Simulation summary

At the DFT (r2SCAN) level, intermetallic CaAuGa [Imm2, #44] shows a R(450 nm) of 56 %, a R(550 nm) of 59 %, a R(633 nm) of 57 % and a R(650 nm) of 57 %.
According to DFT (r2SCAN), Mg3Ag12Ga [P4/mmm] has a R(450 nm) of 53 %, a R(550 nm) of 79 %, a R(633 nm) of 89 % and a R(650 nm) of 91 %.
According to DFT (r2SCAN), strontium cobalt zinc nitride (Sr2CoZnN) [P4/mmm, #123] has a R(450 nm) of 43 %, a R(550 nm) of 38 %, a R(633 nm) of 40 % and a R(650 nm) of 40 %.
According to DFT (r2SCAN), titanium copper boride (TiCuB) [Cmcm, #63] has a R(450 nm) of 48 %, a R(550 nm) of 51 %, a R(633 nm) of 49 % and a R(650 nm) of 49 %.
According to DFT (r2SCAN), intermetallic LaMg2PtAu [I4mm, #107] has a R(450 nm) of 46 %, a R(550 nm) of 65 %, a R(633 nm) of 65 % and a R(650 nm) of 63 %.
According to r2SCAN+rVV10, CdBiSb [P1] has a R(450 nm) of 73 %, a R(550 nm) of 73 %, a R(633 nm) of 75 % and a R(650 nm) of 75 %.
At the r2SCAN+rVV10 level, LaBiS [P4/nmm] shows a R(450 nm) of 33 %, a R(550 nm) of 46 %, a R(633 nm) of 43 % and a R(650 nm) of 46 %.
According to DFT (r2SCAN), Ni2Ru2Ir [P21/m] has a R(450 nm) of 70 %, a R(550 nm) of 70 %, a R(633 nm) of 71 % and a R(650 nm) of 71 %.
According to DFT (r2SCAN), yttrium palladium germanide (Y3Pd7Ge4) [C2/m, #12] has a R(450 nm) of 48 %, a R(550 nm) of 49 %, a R(633 nm) of 51 % and a R(650 nm) of 52 %.
According to DFT (r2SCAN), intermetallic Ba3Mg2In7 [R-3m, #166] has a R(450 nm) of 65 %, a R(550 nm) of 65 %, a R(633 nm) of 65 % and a R(650 nm) of 66 %.
According to DFT (r2SCAN), intermetallic YMgIn [P63/mmc, #194] has a R(450 nm) of 62 %, a R(550 nm) of 58 %, a R(633 nm) of 58 % and a R(650 nm) of 57 %.
According to DFT (r2SCAN), intermetallic Ag2Al [Cm, #8] has a R(450 nm) of 65 %, a R(550 nm) of 68 %, a R(633 nm) of 66 % and a R(650 nm) of 66 %.
At the DFT (r2SCAN) level, zirconium silver germanide (Zr2AgGe2) [P4/mbm, #127] shows a R(450 nm) of 47 %, a R(550 nm) of 47 %, a R(633 nm) of 46 % and a R(650 nm) of 46 %.
According to DFT (r2SCAN), Sc6PdSi2 [P-62m] has a R(450 nm) of 44 %, a R(550 nm) of 44 %, a R(633 nm) of 41 % and a R(650 nm) of 42 %.
At the DFT (r2SCAN) level, NiSbAs [Pmn21, #31] shows a R(450 nm) of 61 %, a R(550 nm) of 62 %, a R(633 nm) of 60 % and a R(650 nm) of 60 %.
At the DFT (r2SCAN) level, Ti4SnP2S [P-6m2, #187] shows a R(450 nm) of 43 %, a R(550 nm) of 46 %, a R(633 nm) of 54 % and a R(650 nm) of 56 %.
According to DFT (r2SCAN), intermetallic LaRh3 [P63/mmc, #194] has a R(450 nm) of 57 %, a R(550 nm) of 63 %, a R(633 nm) of 67 % and a R(650 nm) of 67 %.
At the DFT (r2SCAN) level, intermetallic Hf6PdBi2 [P-62m, #189] shows a R(450 nm) of 48 %, a R(550 nm) of 51 %, a R(633 nm) of 55 % and a R(650 nm) of 57 %.
At the DFT (r2SCAN) level, CuAgAu2 [I4/mmm] shows a R(450 nm) of 43 %, a R(550 nm) of 65 %, a R(633 nm) of 82 % and a R(650 nm) of 86 %.
At the DFT (r2SCAN) level, intermetallic LaNiRh [Imma, #74] shows a R(450 nm) of 52 %, a R(550 nm) of 52 %, a R(633 nm) of 58 % and a R(650 nm) of 59 %.
According to DFT (r2SCAN), intermetallic MgRh2In [Fm-3m, #225] has a R(450 nm) of 51 %, a R(550 nm) of 55 %, a R(633 nm) of 54 % and a R(650 nm) of 54 %.
According to DFT (r2SCAN), calcium palladium silicide (CaPd4Si4) [P42/nmc, #137] has a R(450 nm) of 52 %, a R(550 nm) of 56 %, a R(633 nm) of 54 % and a R(650 nm) of 53 %.
At the DFT (r2SCAN) level, TaNbRhCu [Pmmm] shows a R(450 nm) of 50 %, a R(550 nm) of 66 %, a R(633 nm) of 70 % and a R(650 nm) of 70 %.
According to DFT (r2SCAN), intermetallic Sc2Hf2Zr5 [C2/m, #12] has a R(450 nm) of 49 %, a R(550 nm) of 53 %, a R(633 nm) of 59 % and a R(650 nm) of 60 %.
At the DFT (r2SCAN) level, intermetallic BaCa2Ag3 [P4/mmm, #123] shows a R(450 nm) of 56 %, a R(550 nm) of 51 %, a R(633 nm) of 47 % and a R(650 nm) of 48 %.
At the DFT (r2SCAN) level, LaMg5Pd2 [Immm] shows a R(450 nm) of 63 %, a R(550 nm) of 70 %, a R(633 nm) of 74 % and a R(650 nm) of 75 %.
At the DFT (r2SCAN) level, Co3Be2Si [P-3m1] shows a R(450 nm) of 43 %, a R(550 nm) of 53 %, a R(633 nm) of 52 % and a R(650 nm) of 52 %.
According to DFT (r2SCAN), calcium silver tin selenide (CaAg2SnSe4) [Imma, #74] has a R(450 nm) of 30 %, a R(550 nm) of 34 %, a R(633 nm) of 31 % and a R(650 nm) of 30 %.
At the DFT (r2SCAN) level, intermetallic MgNb2Pt9 [P4/mmm, #123] shows a R(450 nm) of 62 %, a R(550 nm) of 58 %, a R(633 nm) of 58 % and a R(650 nm) of 59 %.
At the DFT (r2SCAN) level, Sn5AsP4 [Immm, #71] shows a R(450 nm) of 71 %, a R(550 nm) of 69 %, a R(633 nm) of 62 % and a R(650 nm) of 61 %.
According to DFT (r2SCAN), Ti2Nb6Rh [C2/m] has a R(450 nm) of 58 %, a R(550 nm) of 65 %, a R(633 nm) of 66 % and a R(650 nm) of 66 %.
At the r2SCAN+rVV10 level, strontium bismuth nitride (Sr9Bi3N2) [P-3m1, #164] shows a R(450 nm) of 36 %, a R(550 nm) of 28 %, a R(633 nm) of 18 % and a R(650 nm) of 17 %.